r2SCAN+rVV10 predicts that tetragonal VO(PO₄) [P4/n, no. 85] has an electron self-trapping energy of 0.51 eV and a depth of the self-trapped electron's level of 1.20 eV.